DFT results

Compound & Space group & System & Theory & Remark & Result \\
\hline
Pd6BiSe & R-3m & - & DFT-r2SCAN & - & N(EF) including spin-orbit coupling 0.58 per eV per atom \\
HfTiAg & P4/nmm & - & DFT-PBEsol & - & elastic stiffness c33 156.8 GPa; elastic stiffness c44 74.07 GPa; Poisson's ratio νH in the Hill approximation 0.316; vL (polycrystal) 4.372 km/s; polycrystalline transverse sound velocity 2.266 km/s; Debye temperature ΘD from the average sound velocity 286.9 K \\
NbTiSSe3 & No. 156 & - & rVV10 & - & electronic density of states near the Fermi level (within about 0.2 eV) 0.647 states/eV per atom; shear modulus (VRH average) 18.50 GPa; E_Hill 48.79 GPa; elastic stiffness c11 132.4 GPa; elastic stiffness c12 45.29 GPa; elastic stiffness c13 15.21 GPa \\
Pt2Te & No. 194 & - & DFT-r2SCAN & - & shear modulus 48 GPa; elastic modulus (E) 132 GPa \\
MgCd2ZnO4 & No. 74 & - & r²SCAN with HSE06 band edges & - & p-type pinning level above the valence band edge 0.49 eV; n-type doping limit below the CBM -0.79 eV \\
Ba2AuCuAs2 & P-6m2 & at 6 GPa & SevenNet-l3i5 (machine-learned potential) & - & atomic volume 25 Å³ per atom \\
Ba2ScO3F & No. 107 & Ba antisite on the Sc site (Ba(Sc)) & r²SCAN with HSE06 band edges & further charges may be stable & E_ZPL (electron capture, initial charge 0) 3.68 eV; reorganization energy for electron capture by the q = 0 defect 0.72 eV; ⟨ħω⟩ (e⁻ capture, initial q = 0) 48 meV; Huang–Rhys factor S (lower bound, electron capture, q = 0) 15.2; configuration-coordinate crossing-point barrier for electron capture by the 0 charge state 3.05 eV; emission peak energy for radiative electron capture in charge state 0 2.96 eV \\
CuZrVS4 & Imma & - & DFT-r2SCAN & - & atomic volume 19 Å³ per atom \\